compound & space group & system & functional & total magnetic moment per atom [Bohr magnetons per atom] \\
\hline
AgCo4 & I4/m & +3% biaxial strain in the (001) plane, other dimensions held & r2SCAN & 1.49 \\
KPuGeO₅ & C2/c & - & r²SCAN+U & 0.38 \\
ThU₄O₁₀ & C2 & - & r²SCAN+U & 0.53 \\
Na₂MnPuSe₄ & P2/m & - & r2SCAN & 1.12 \\